1. (103)-oriented tetragonal Cu2Si2Sr surface in I4/mmm: r2SCAN meta-GGA work function φ 3.49 eV
2. (001)-oriented orthorhombic BaIn2Ir surface in Cmcm, top layer In, then BaIr: r2SCAN meta-GGA work function φ 3.61 eV
3. (001)-oriented orthorhombic Rh2Ta surface in Pnma, top layer Rh, then Ta: r2SCAN meta-GGA work function φ 4.24 eV
4. (01-12)-oriented rhombohedral AuS2Ta14 surface in R-3, top layer S, then Ta: r2SCAN meta-GGA work function φ 3.75 eV
5. (103)-oriented CuAl2-type BCr2 surface, without spin polarization: r2SCAN meta-GGA work function φ 4.52 eV; vs experiment: BCr2 (phase not stated): work function 2.58 eV (298 K)
6. Sc5CS4 in I4/m, (310) surface: r2SCAN meta-GGA work function φ 2.76 eV
7. (111)-oriented CsCl-type TeTh surface, top layer half a layer of Th, then Te: r2SCAN+rVV10 work function φ 2.64 eV
8. (01-18)-oriented rhombohedral TeTh2Zn2 surface in R-3m: r2SCAN+rVV10 work function φ 3.68 eV
9. (010)-oriented orthorhombic Al3Co4Ga surface in Pmmm, top layer Co2GaAl, then Co2Al2: r2SCAN meta-GGA work function φ 4.98 eV
10. Ta3Al2C in P4132, (001) surface, 7.0 Å film: DFT-LDA work function φ 3.96 eV
11. RuTaZr, slab cut parallel to the (110) plane, thickness ~11 Å, Fe replacing the outermost Ru atoms: GGA-PBEsol work function φ 3.98 eV
12. (100)-oriented L21 AsCo2Mn surface: r2SCAN meta-GGA work function φ 4.86 eV